Compound & Symmetry & Functional & Refractive index at long wavelengths & Electronic permittivity & Refractive index at 589 nm & Birefringence at long wavelengths & Birefringence at 589 nm & Onset of direct absorption at 1 per μm [eV] \\
\hline
Li2Pb3US6 & C2/m & r2SCAN shifted to the HSE06 gap & 2.61 & 6.83 & 2.79 & 0.136 & 0.178 & 2.37 \\
Ce1 K3 S8 Tm3 & R-3m & r2SCAN+rVV10 shifted to the HSE06 gap & 2.16 & 4.67 & 2.29 & 0.173 & 0.243 & 2.89 \\